First-principles data

compound & symmetry & method & remark & result \\
\hline
Zr$_{4}$Ru$_{7}$Si$_{2}$Sb$_{2}$ & Cmm2 & DFT-PBEsol & - & unit cell volume (30 atoms) 484.8 Å³ \\
GaAl$_{2}$As$_{3}$ & I$\bar{4}$m2 & DFT-PBEsol & - & unit cell volume (Z = 2) 274.2 Å³; volume per atom 22.85 Å³ \\
Heusler MgNi$_{2}$Sn & - & DFT-r2SCAN & - & unit cell volume 228.2 Å³; number of atoms in the cell 16 \\
FeMnNi & I4mm & DFT-PBE & not the ground state & cell volume V 66.46 Å³; number of atoms in the cell 6 \\
Fe$_{6}$Pd$_{12}$Pt & R$\bar{3}$ & DFT-r2SCAN & - & unit-cell volume (hexagonal axes, 57 atoms) 813.4 Å³ \\
green phase BaTm$_{2}$CuO$_{5}$ & - & BLYP & - & cell volume V (36 atoms) 507.6 Å³; volume per atom 14.10 Å³ \\
LaOsSi3 & I4mm & MACE-MPA-0 (machine-learned potential) & - & volume of the unit cell (Z = 2) 185.1 Å³ \\
AlB2-type NbB2 & P6/mmm & DFT-r2SCAN & - & cell volume 27.66 Å³; number of atoms in the cell 3 \\
Sr$_{2}$OTe & Cmcm & SevenNet-l3i5 (machine-learned potential) & - & unit cell volume 463.5 Å³; number of formula units Z 4 \\
K$_{2}$O & P$\bar{3}$m1 & r²SCAN+rVV10 & - & cell volume 71.46 Å³; number of formula units Z 1 \\
SrScO & P2/m & DFT-r2SCAN & - & cell volume (72 atoms) 1917 Å³ \\
LiNi$_{2}$Al & Fm$\bar{3}$m & r²SCAN+rVV10 & - & volume of the conventional unit cell 176.8 Å³; number of atoms in the cell 16 \\
ordered Hf$_{0.25}$Zr$_{0.75}$Se$_{2}$ & Amm2 & DFT-PBEsol & - & conventional cell volume (24 atoms) 556.5 Å³ \\
AgMnAs$_{2}$O$_{7}$ & P1 & DFT-HSE06 & - & cell volume V 139.2 Å³; number of formula units Z 1 \\
NbSeSI$_{2}$ & P$\bar{1}$ & r²SCAN+D3(BJ) & - & cell volume 296.3 Å³; number of formula units Z 2 \\
Sr$_{2}$Pt$_{3}$CuGa$_{4}$ & P$\bar{4}$m2 & DFT-r2SCAN & - & unit cell volume (Z = 1) 196.0 Å³ \\
Sn & Imma & DFT-PBEsol & - & volume of the unit cell 107.4 Å³; number of atoms in the cell 4 \\
CdZrNSb & P3m1 & PET-OMat-S (machine-learned potential) & - & cell volume V 99.73 Å³; number of atoms in the cell 4; volume per atom 24.93 Å³ \\
rhombohedral LaFeO3 & R-3c & DFT-PBE & - & cell volume (hexagonal axes, Z = 6) 368.9 Å³ \\
Zn4TaNbN6 & C2 & DFT-r2SCAN & - & conventional cell volume 297.2 Å³; number of formula units Z 2 \\
CdI2-type MgI$_{2}$ & - & DFT-r2SCAN & - & unit cell volume 108.8 Å³; number of formula units Z 1 \\
Mg$_{5}$Pb & R32 & PET-OMAD-S (machine-learned potential) & - & unit-cell volume (hexagonal axes, Z = 3) 417.3 Å³ \\
CaLi$_{2}$ & I4$_{1}$/amd & SevenNet-0 (machine-learned potential) & - & unit cell volume 330.0 Å³; number of atoms in the cell 12 \\
NaBaNbBiO$_{6}$ & F$\bar{4}$3m & DFT-r2SCAN & - & cell volume 586.4 Å³; number of atoms in the cell 40 \\